Calculations on Ag2HgGeS2Se2 (Fmm2) with DFT-PBEsol yield a minimum optical phonon frequency ω$_{min}$ at the Γ point (imaginary modes negative) of 16.62 cm^-1.

With DFT-HSE06, we obtain for AlBiO$_{4}$ (Cmcm) an E$_{form}$ of -1.54 eV/atom.

Calculations on MgRhIn$_{4}$ (Pmma) with DFT-r2SCAN yield a DOS at the Fermi level of 0.30 per eV per atom.

Calculations on interstitial Ag in BaGeO3 (P212121) with the study of a defect (r2SCAN, against HSE06's band edges) yield a defect formation energy E$_{f}$ (E$_{F}$ at midgap, most favorable chemical potentials) of 1.49 eV and an energy to form the interstitial from its elemental reservoir at a mid-gap Fermi level of 1.49 eV.

Calculations on BaRh$_{2}$Sn$_{2}$ (I4/mmm) with DFT-r2SCAN yield a DOS at the Fermi level of 0.34 per eV per atom.

Calculations on CuNi$_{3}$O$_{4}$ (Cmmm) with r2SCAN+U (remark: not an altermagnet) yield a degree of spin polarisation of a current flowing in the best direction of 0.00 %, a maximum altermagnetic spin splitting of 0.00 eV and an average AM spin splitting of 0.000 eV.

With r2SCAN with HSE06 band edges, we obtain for the P self-interstitial in cubic Mg$_{3}$P$_{2}$ (remark: further charges may be stable) a 300 K emission peak width (FWHM) for capture of a CBM electron by the +3 charge state of 0.42 eV.

With DFT-r2SCAN, we obtain for Y$_{2}$ScN$_{3}$ (P$\bar{3}$m1) (at a temperature of 300 K) a cutoff frequency for 50% of the phonon heat transport of 119 cm^-1 and a cutoff frequency for 90% of the phonon heat transport of 334 cm^-1.

With DFT-r2SCAN, we obtain for Ru$_{5}$Pt$_{4}$ (I4/mmm) a shear modulus of 170 GPa, a Young's modulus of 430 GPa, a ν of 0.26, a ρ$_{calc}$ of 16.6 g cm⁻³, a hydrostatic bulk modulus of 304 GPa and a universal anisotropy index A^U of 0.11.

Calculations on the In (001)–antimonene monolayer interface with r2SCAN+rVV10 yield an unrelaxed work of separation W$_{sep}$ of 0.416 J m-2, a vertical separation d$_{z}$ at the interface of 3.07 Å, a contact work function of 4.11 eV and a change in E$_{vac}$ after adding the 2D layer of 0.0638 eV.

With DFT-r2SCAN, we obtain for SrRuIrSi$_{2}$ (I$\bar{4}$m2) an imaginary part of the interband dielectric function at 0.5 eV of 22, an imaginary part of the interband dielectric function at 0.75 eV of 12, an imaginary part of the interband dielectric function at 1 eV of 9.6, an imaginary part of the interband dielectric function at 1.25 eV of 15, an imaginary part of the interband dielectric function at 1.5 eV of 17 and an imaginary part of the interband dielectric function at 2 eV of 14.

Calculations on Sr$_{3}$LaMn$_{2}$W$_{2}$O$_{12}$ (P1) with r2SCAN+U yield a largest on-site spin moment (sphere-integrated) of 4.16 μ_B.

Calculations on O1-NiO$_{2}$ (initial structure: P$\bar{3}$m1) with DFT-r2SCAN yield a computed E$_{g}$^dir of 1.451 eV.

Calculations on Na6MnBr8 (Fm-3m) with r2SCAN+U+rVV10 yield a T$_{MFA}$ of 1.0 K, a paramagnetic Curie–Weiss temperature of -3.1 K and a magnon bandwidth of 0.21 meV.

Calculations on a Mo$_{3}$Te$_{4}$ (10$\bar{1}$1)/AlGaN$_{2}$ (010) [wurtzite (10-10)] junction with r2SCAN+rVV10 yield a shortest interatomic distance across the interface of 2.65 Å and an interface dipole potential of -0.14 eV.

Calculations on C$_{12}$H$_{8}$N$_{4}$Nd$_{2}$O$_{14}$ (C2/c) with r2SCAN+rVV10 yield a Nd 5d PDOS per atom integrated over occupied states of 1.2, a Nd 5d-band center vs. VBM (occupied states) of -3.95 eV, a C 2p PDOS per atom integrated over occupied states of 2.2, a C 2p-band center vs. VBM (occupied states) of -5.57 eV, an O 2p PDOS per atom integrated over occupied states of 4.7 and an O 2p-band center vs. VBM (occupied states) of -3.15 eV.

Calculations on Pt$_{2}$CrTiO$_{6}$ (P31m) with r2SCAN+U yield an E$_{form}$ of -1.79 eV/atom.

With PET-OMat-S (machine-learned potential), we obtain for neutral antisite As on the Sn sublattice (8-fold site) in Sn$_{3}$As$_{2}$Se$_{6}$ (P$\bar{3}$) (pure-element reservoirs, 33-atom supercell) an E$_{f}$ of 1.46 eV.

Calculations on Cm$_{2}$Rh$_{3}$Cu (R$\bar{3}$m) with DFT-r2SCAN yield a plasma frequency of 3.84 eV, a Fermi-surface rms average of v$_{F}$ of 3.55 ×10⁵ m/s, a product of electrical resistivity ρ and carrier mean free path λ of 12.5 ×10⁻¹⁶ Ω m², a smallest principal plasma frequency of 3.79 eV, a ħω_p (max) of 3.95 eV and a resistivity × MFP along the best axis of 12.2 ×10⁻¹⁶ Ω m².

Calculations on Sn$_{2}$Si$_{3}$Ge$_{3}$ (Pm) (uniaxially strained by +1% along [001]) with DFT-HSE06 yield a computed E$_{g}$^dir of 0.515 eV.

Calculations on La$_{2}$GeAs (Cmcm) with r2SCAN+rVV10 yield a bare intraband plasma frequency ħω_p of 2.25 eV, a smallest principal Drude plasma energy ħω_p of 1.78 eV, an energy of the lowest-lying plasmon of 12.99 eV, a fraction of incident sunlight absorbed by an opaque specimen of 60 %, a T$_{vis}$ of a 10 nm film of 36 % and a width of the energy range where the principal components of Re ε differ in sign of 0.00 eV.

With DFT-r2SCAN, we obtain for La$_{2}$MgZnS$_{5}$ (Cmc2$_{1}$) an elastic constant C$_{44}$ of 33.5 GPa, an elastic constant C$_{55}$ of 47.2 GPa and an elastic constant C$_{66}$ of 41.1 GPa.

With r2SCAN+rVV10, we obtain for AgTa$_{2}$F$_{12}$ (P$\bar{1}$) an elastic constant C$_{11}$ of 31.8 GPa, an elastic constant C$_{12}$ of 9.2 GPa, an elastic constant C$_{13}$ of 14.9 GPa, an elastic constant C$_{22}$ of 46.2 GPa, an elastic constant C$_{23}$ of 16.2 GPa and an elastic constant C$_{33}$ of 36.6 GPa.

Calculations on a neutral Cl vacancy in TiClI$_{2}$ (Ama2) (calculated in a cell of 32 atoms) with r2SCAN+D3(BJ) yield a DOS within ~0.4 eV of E$_{F}$ of 0.402 states/eV per atom, a spin polarization near E$_{F}$ of 87.78 %, a total spin magnetic moment of the cell of 9 μ_B and a largest single-site spin moment (m$_{max}$) of 1.060 μ_B.

Calculations on K2LiAlBi2 (Ibam) with DFT-HSE06 yield a computed band gap E$_{g}$ of 1.24 eV.

Calculations on BaEu$_{2}$NiO$_{5}$ (Immm) with DFT-r2SCAN yield a DOS within ~0.4 eV of E$_{F}$ of 0.808 states/eV per atom, a spin polarization near E$_{F}$ of 99.33 % and a largest single-site spin moment (m$_{max}$) of 6.049 μ_B.

With DFT-HSE06, we obtain for K3H2Br (P-3m1) a computed direct band gap of 4.86 eV and a computed band gap in the presence of spin-orbit coupling of 4.79 eV.

With r2SCAN+rVV10, we obtain for KTl3Cl4 (Cmmm) a convex hull distance ΔE$_{hull}$ of 29 meV atom⁻¹, a cohesive energy of the solid of 3.11 eV/atom, a ρ$_{calc}$ of 5.19 g cm⁻³ and a formation energy per atom including spin-orbit coupling of -1.387 eV/atom.

With DFT-PBEsol, we obtain for CdSe (R3m) (uniaxially strained by -2% along [1$\bar{1}$00]) a minimum optical phonon frequency ω$_{min}$ at the Γ point (imaginary modes negative) of 23.40 cm^-1.

Calculations on La$_{2}$NI$_{2}$Cl (C2/m) with r2SCAN+rVV10 yield an E$_{form}$ of -2.07 eV/atom.

With r2SCAN+rVV10, we obtain for Tl$_{2}$PaSb$_{2}$S$_{6}$ (C2/m) an E$_{form}$ of -0.77 eV/atom.

With DFT-r2SCAN, we obtain for MgPd8Cu2 (C2/m) (remark: metallic, and in good metals electrons carry most of the heat) a K/G of 3.26, a longitudinal acoustic velocity of 4.70 km/s, a v$_{t}$ of 2.19 km/s, a mean acoustic wave velocity of 2.47 km/s, a Debye temperature (Θ$_{D}$) of 302 K and a minimum phonon thermal conductivity of 0.85 W/mK.